{"compound": "HgAg₂GeTe₂S₂", "space_group": "C2, No. 5", "method": "r2SCAN+rVV10 and r2SCAN", "remark": "signs depend on the cell's orientation", "e34 coefficient [C/m²]": -0.24, "e36 coefficient [C/m²]": 0.32}
{"compound": "VSrSi₂O₆", "space_group": "C2/c, No. 15", "system": "temperature: 600 K", "method": "r2SCAN+U", "wavenumber below which vibrational modes carry 50% of the heat current [cm^-1]": 88, "wavenumber below which vibrational modes carry 90% of the heat current [cm^-1]": 432}
{"compound": "PtPd₂MgO₆", "space_group": "Cmmm, No. 65", "system": "substitutional N on the O site, 8p position with fractional coordinates 0.21, 0.37, 0", "method": "r2SCAN with HSE06 band edges", "E_ZPL (electron capture, initial charge 0) [eV]": 0.26, "relaxation energy for electron capture in charge state 0 [eV]": 0.30, "mean energy of the phonons coupled to electron capture by a center of charge 0 [meV]": 41, "lower limit on the Huang–Rhys factor for electron capture by a center of charge 0": 7.3, "classical ΔE_b for nonradiative electron capture at charge 0 [eV]": 0.00}
{"compound": "Co₃Fe₅", "space_group": "Im3̄m, No. 229", "method": "r2SCAN+DMFT at 600 K with a fixed double counting", "percentage of magnetic-ion-derived states at the poorer edge of the DMFT gap E_g, reported as 0 if E_g is zero or set by a wide band [%]": 0.00, "site-averaged persistent magnetic moment μ_Fe in DMFT [Bohr magnetons]": 2.11}